- Mg₂Sn₂AsP₃ [C2]: r²SCAN+rVV10 unit-cell volume 406.4 Å³, number of formula units Z 2
- lithium mercury oxide Li₂HgO₂ [I4/mmm]: r²SCAN+D4 volume of the unit cell 114.1 Å³, number of formula units Z 2, volume per atom 11.41 Å³